First-principles data

With r2SCAN+U, we obtain for F₆K₃Ni (space group No. 87) a total spin moment of 0.00 μB per formula unit. Calculations on BiLiS₂ (space group No. 141) with GGA-PBE yield a total spin moment of 0.00 μB per formula unit. Calculations on FeNi₂Rh (space group No. 123) with LDA yield a total spin moment of 4.67 μB per formula unit. Calculations on Mo₂O₆Th (space group No. 62) with r2SCAN+U yield a total spin moment of 0.00 μB per formula unit.